crystal & space group & case & method & remark & result & measured \\
\hline
ordered In0.5Al0.5S & I4/mcm & - & DFT-r2SCAN & - & formation energy -0.9 eV per atom & - \\
CoBaNaH6 & F-43m & - & DFT-r2SCAN & - & volume 12 Å³ per atom & - \\
Zn11La3 & Immm & - & DFT-r2SCAN & - & volume 19 Å³ per atom & - \\
Al2GaP2As & I-4m2 & - & DFT-PBEsol & without LO-TO splitting & highest zone-center phonon frequency 438 cm⁻¹ & - \\
Nb2N & P63/mmc & - & DFT-r2SCAN & - & net magnetic moment 0.0 μB per atom & - \\
SrMgSi & P-6m2 & - & DFT-r2SCAN & - & elastic constant C13 14.46 GPa; elastic constant C33 58.09 GPa; elastic constant C44 19.51 GPa; Poisson's ratio (Hill average) 0.235; longitudinal speed of sound in a polycrystal 5.172 km/s; transverse speed of sound in a polycrystal 3.044 km/s & - \\
Al3CuPt & P-3m1 & cobalt incorporated on the aluminum sublattice (Co_Al) (next to 6 Al, 1 Cu and 4 Pt), site fraction 1/18 & DFT-PBEsol & - & density of states within about 0.4 eV of the Fermi level 0.296 states/eV per atom; spin polarisation near the Fermi level -32.02 %; net spin moment of the cell 1.832 μB; largest spin moment on one atom 1.568 μB & - \\
SnBr2 & Pnma & - & DFT-HSE06 & - & calculated band gap 3.4 eV & band gap = 3.4 eV \\
Be2Ru2Ca & I4/mmm & - & DFT-r2SCAN & - & volume 15 Å³ per atom & - \\
GeH3Cl & Cmc21 & - & rev-vdW-DF2 & - & formation energy -0.2 eV per atom & - \\
NbCuBr5Cl & P1 & - & r2SCAN+D4 & - & formation energy -0.9 eV per atom & - \\
Pt5RhY2 & I4122 & - & DFT-PBE & - & formation energy -0.9 eV per atom & - \\
spinel Cr2ZnSe4 & - & - & DFT-HSE06 & - & calculated least direct gap 1.32 eV & optical gap = 1.3 eV (spinel, 298 K) \\
Mo2ZnLi2N4 & P63mc & - & DFT-PBEsol & - & density 6.36 g/cm³; states at Fermi level 0.01 per eV per atom & - \\
Al5MoNbTi & P4/mmm & - & PET-MAD-S 1.6 (machine-learned potential) & - & formation energy -0.3 eV per atom & - \\
Mn2NaAsO6 & R3 & - & DFT-r2SCAN & - & density 4.83 g/cm³; energy above competing phases 43 meV/atom; cohesive energy 4.57 eV/atom & - \\
ordered Ge0.5Si0.5C & P-4m2 & under uniaxial strain of +1% in the [001] direction & PBEsol on HSE06 bands with spin–orbit coupling & doubtful & electron mobility at 300 K (mean over directions) 1281 cm²/(V s); electron mobility at 300 K (along the stress) 1907 cm²/(V s); electron mobility at 300 K (across the stress, on average) 968.0 cm²/(V s); hole mobility at 300 K (mean over directions) 382.1 cm²/(V s); hole mobility at 300 K (along the stress) 376.2 cm²/(V s); hole mobility at 300 K (across the stress, on average) 385.0 cm²/(V s) & - \\
Li5Ni2CrO4F4 & C2/m & - & r2SCAN+U & - & volume 9 Å³ per atom & - \\
VFeCaO5 & P-1 & - & DFT-r2SCAN & - & largest atomic moment 3.65 μB; magnetisation 0.00 T; lead of parallel spins over the best other order -231 meV per magnetic atom & - \\
Ag6CS & P-6m2 & - & SevenNet-l3i5 (machine-learned potential) & - & formation energy 0.6 eV per atom & - \\
TiWO4 & Cmmm & +1% (010) biaxial strain & DFT-PBEsol & - & volume 11 Å³ per atom & - \\
Cu2ZnGeTe4 & I-42m & - & DFT (LDA) & - & calculated band gap 0.0 eV & - \\
Cu2KS2 & P42/m & - & r2SCAN+rVV10 & - & ratio of the second-greatest to the greatest of the three principal plasma energies 0.10 & - \\
Sn2P2S6 & R-3 & - & HSE06+D3 & - & formation energy -0.4 eV per atom & - \\